DFT results

When GaSc2C2 (I4/mmm, no. 139) is calculated with PET-OMAD-S (machine-learned potential), the elastic constant C44 is 76.05 GPa, the isotropic Poisson ratio (VRH) is 0.205, the longitudinal sound velocity v_l (polycrystalline) is 7.565 km/s, the speed of sound (shear waves, polycrystal) is 4.609 km/s and the Debye temperature derived from elastic moduli is 638.0 K. When ZnZrPN (P3m1, no. 156) is calculated with HSE06+D3, the computed band gap is 0.51 eV. When ScKCs2I6 (Fm-3m, no. 225) is calculated with r2SCAN+rVV10, the electron effective mass m* is 2.54 mₑ. When ordered Ta0.5Nb0.5As0.25P0.75 (C2, no. 5) (uniaxial strain ε = +1% along [100]) is calculated with PBE, the E_strained − E_unstrained is 1.753 meV/atom and the uniaxial tensile stress (negative in compression) is 3.571 GPa. When ordered Ga0.5Al0.5P0.75As0.25 (P3m1, no. 156) is calculated with HSE06, the computed band gap is 2.18 eV. When Ti2InGe (P63/mmc) is calculated with MACE-MPA-0 (machine-learned potential), the lowest ω_opt(Γ) (< 0 if imaginary) is 62.54 cm^-1. We ran r2SCAN+rVV10 on TiZnK2Se4 (P21, no. 4) and found that its volume is 29.3 Å³ per atom. When Nb2TaTi (P4mm, no. 99) is calculated with r²SCAN, the computed band gap is 0.00 eV. When Ta3UC2N2 (P63/mmc, no. 194) is calculated with r²SCAN (remark: the magnetic order is undecided), the highest magnetic moment on any atom is 1.78 Bohr magnetons, the μ_0M is 0.31 T, the absolute spin polarisation at the Fermi level is 40 % and the energy advantage of parallel spin alignment over the best alternative arrangement is 1.7 meV per magnetic atom. When PtZrGe (F-43m, no. 216) is calculated with SevenNet-l3i5 (machine-learned potential), the longitudinal sound velocity v_l (polycrystalline) is 4.409 km/s, the speed of sound (shear waves, polycrystal) is 1.875 km/s and the Debye temperature derived from elastic moduli is 232.6 K. We ran MEAM (force field) on α-aluminium (uniaxial strain ε = +1% along [110]) and found that its E_strained − E_unstrained is 0.397 meV/atom and its uniaxial tensile stress (negative in compression) is 0.755 GPa. We ran PBE on hcp elemental magnesium (P63/mmc, no. 194) (+4.5% biaxial strain parallel to (10-10)) and found that its lowest ω_opt(Γ) (< 0 if imaginary) is 114.0 cm^-1. When GaSbBP3 (P3m1, no. 156) is calculated with PBEsol, the volume is 19.2 Å³ per atom. When FeSbOF6 (Cc, no. 9) is calculated with r2SCAN+U, the crystallographic density D_x is 3.72 g/cm3 and the energy above the convex hull of competing phases is 25 meV/atom. When AlBN2 (P3m1) (-2.4% biaxial strain in the (10-10) plane) is calculated with PBEsol, the modulus of rigidity (Hill average) is 131.8 GPa, the Hill-averaged Young's modulus is 339.7 GPa, the E_strained − E_unstrained is 16.82 meV/atom, the average in-plane stress (tensile positive) is -13.66 GPa and the isotropic Poisson ratio (VRH) is 0.289. We ran r²SCAN on SnRh3H (Pm-3m, no. 221) and found that its net spin moment is 0.00 Bohr magnetons per atom. When zincblende zinc monosulfide (F-43m, no. 216) (+0.8% biaxial strain parallel to (001)) is calculated with GLLB-SC, the hole effective mass m_h* harmonically averaged over directions is 0.409 mₑ. Experimentally, unstrained ZnS (zincblende, F-43m) has a hole mass of 0.59 m_e (300 K). We ran r2SCAN+U on CoCdLiF6 (C2/c, no. 15) and found that its volume is 11.9 Å³ per atom. We ran r2SCANh on CuDyOSe (P4/nmm, no. 129) (remark: 4f levels left out) and found that its computed smallest direct band-gap energy E_g,dir is 2.40 eV. We ran HSEsol on Ag2SiSe3 (Cc, no. 9) and found that its computed smallest direct band-gap energy E_g,dir is 2.17 eV, its crystallographic density D_x is 5.77 g/cm3 and its energy above the convex hull of competing phases is 5 meV/atom. We ran PBE on SnPbSTe (R3m, no. 160) and found that its ΔE_f is -0.39 eV per atom. When Be3Pd2Y (Amm2, no. 38) is calculated with r²SCAN, the volume is 14.0 Å³ per atom. We ran a learned potential, which relaxed it where DFT didn't on Hg2PbI6 (P-1, no. 2) and found that its volume after relaxation with a machine-learning potential only is 38.99 Å³ per atom, its formation energy of the structure optimised solely with a machine-learnt potential is -0.405 eV per atom and its energy above the convex hull after relaxation with a machine-learned potential alone is 42 meV/atom. When cesium orthophosphate (Cs3PO4) (P21/m, no. 11) is calculated with PBE, the ΔE_f is -2.12 eV per atom. Experimentally, Cs3PO4 (Pnma) has a formation enthalpy of -1909 kJ/mol (298 K).